First-principles data

Calculations on triclinic AgPAsN (P1, #1) with r²SCAN yield a unit cell volume (16 atoms) of 280.2 Å³.

With r²SCAN, we obtain for tetragonal CsRb3NaAu5 intermetallic (P4mm, #99) a unit-cell volume (10 atoms) of 324.1 Å³ and a volume per atom of 32.41 Å³.